Fe2NiGa (F-43m) by HSE06 hybrid DFT => cell volume 194.0 Å³, number of formula units Z 4
V2SiO6 (Fdd2) by r2SCAN+U => cell volume 777.6 Å³, number of atoms in the cell 72
Na2CuAs (Cmcm) by DFT (PBEsol) => cell volume (Z = 4) 327.8 Å³
In3As2Sb (Cm) by r2SCAN meta-GGA => cell volume (Z = 4) 736.1 Å³, volume per atom 30.67 Å³
Ca2Y3TiO8 (Cm) by MACE-MPA-0 (machine-learned potential) => cell volume 381.7 Å³, number of formula units Z 2
SiSn (P3m1) by r2SCAN meta-GGA => cell volume 217.2 Å³, number of atoms in the cell 8, volume per atom 27.15 Å³
Li3Tm3ZrSe8 (R-3m) by r2SCAN meta-GGA => cell volume (hexagonal axes, Z = 3) 1062 Å³, volume per atom 23.60 Å³
LiCuInAlTe4 (I-4) by optB88-vdW => cell volume 492.3 Å³, number of atoms in the cell 16
LuNi2Si2 (I4/mmm) by r2SCAN meta-GGA => cell volume (Z = 2) 142.5 Å³
IrCoSi4 (P4/mmm) by DFT (PBE) => cell volume (Z = 1) 84.99 Å³
In2AlGa3N6 (P1) by DFT (PBEsol) => cell volume 149.1 Å³, number of formula units Z 1
CsTl2MgF5 (Immm) by r2SCAN meta-GGA => cell volume (Z = 2) 339.8 Å³